NbSI (F-43m)
functional: r²SCAN+rVV10
nearest-neighbour Nb–S distance: 2.42 Å
nearest-neighbour Nb–I distance: 3.00 Å